compound & symmetry & theory & result \\
\hline
In₂At₃ & I4₁/amd & DFT-HSE06 & volume of the conventional unit cell (20 atoms) 833.0 Å³ \\
CoRu₃ & P-6m2 & DFT-r2SCAN & volume of the conventional unit cell 51.76 Å³; number of atoms in the cell 4 \\